Computed values

NiRu2 (P-3m1, No. 164) was studied in MS2, where its unit cell volume equals 37.77 Å³, its number of atoms in the cell equals 3 and its volume per atom equals 12.59 Å³.
Br2Cl4Rb2Zr (I4/m, No. 87) was studied in r2SCAN, where its unit cell volume (Z = 2) equals 568.0 Å³.